Within r2SCAN, AgRhGeS4 (Imma, No. 74) is found to have a C_V at 50 K of 32.9 J/(mol K), a C_V at 100 K of 81.2 J/(mol K), a C_V at 200 K of 135.8 J/(mol K), a C_V at 298 K of 155.4 J/(mol K), a C_V at 600 K of 169.4 J/(mol K) and a C_V at 1000 K of 172.9 J/(mol K).
Within r2SCAN, Ni4PdCu7 (P-1, No. 2) is found to have an E_above_hull of 64 meV/atom, an atomization energy per atom of 4.13 eV/atom, a DOS at the Fermi level of 0.69 per eV per atom, a bare electronic specific heat coefficient γ of 19.4 mJ/(mol K²) and a density ρ of 9.54 g cm⁻³.
Zr4AlSi (I422, No. 97) was studied in r2SCAN, where its E_above_hull equals 17 meV/atom, its atomization energy per atom equals 5.77 eV/atom, its DOS at the Fermi level equals 0.75 per eV per atom, its bare electronic specific heat coefficient γ equals 10.68 mJ/(mol K²) and its density ρ equals 5.76 g cm⁻³.
Within a learned potential, harmonic, on a structure that the potential relaxed and DFT didn't, LaTe (Fm-3m) (element: La, at: L) is found to have an upper edge divided by lower edge of the lowest-frequency gap in the phonon spectrum computed with a machine-learning force field (1 without a gap) of 1.24, a zero-point energy from a machine-learned potential of 18.9 meV/atom, a vibrational contribution to the entropy at T = 298 K (ML potential) of 91.8 J/(mol K), a lowest phonon at L (negative if imaginary) by a learned potential of 74 cm⁻¹, a MLIP-predicted mean lanthanum phonon frequency of 92 cm^-1 and an rms displacement of La along one axis at 298 K from a machine-learned potential of 0.118 Å.
Within r2SCAN, Y5Ga2Si2 (Cmce) is found to have an E_above_hull of 76 meV/atom, an atomization energy per atom of 4.68 eV/atom, a DOS at the Fermi level of 0.84 per eV per atom, a bare electronic specific heat coefficient γ of 17.82 mJ/(mol K²) and a density ρ of 4.89 g cm⁻³.
PrP2 (P2_1/c, No. 14) was studied in r2SCAN, where its E_above_hull equals 17 meV/atom, its DOS at the Fermi level equals 0.04 per eV per atom, its bare electronic specific heat coefficient γ equals 0.24 mJ/(mol K²) and its density ρ equals 5.05 g cm⁻³.
Within r2SCAN, La8Ir3PtAu4 (R-3m, No. 166) is found to have an E_above_hull of 33 meV/atom, an atomization energy per atom of 5.42 eV/atom, a DOS at the Fermi level of 0.54 per eV per atom, a bare electronic specific heat coefficient γ of 20.2 mJ/(mol K²), a density ρ of 9.85 g cm⁻³ and a formation energy per atom including spin-orbit coupling of -0.881 eV/atom.
InAsO4 (Cmcm, No. 63) was studied in PBEsol, where its minimum optical phonon frequency ω_min at the Γ point (imaginary modes negative) equals 85.03 cm^-1, its average high-frequency dielectric constant equals 3.811, its directionally averaged linear coefficient of thermal expansion (CTE) at room temperature equals 6.898 ×10⁻⁶ K⁻¹, its mode-averaged Grüneisen parameter at room temperature equals 0.592, its isobaric heat capacity at room temperature equals 111.78 J/(mol K) and its entropy at 298.15 K equals 120.24 J/(mol K). In experiments on InAsO4 (phase not stated), the heat capacity is 119.32 J/(mol K) (298 K).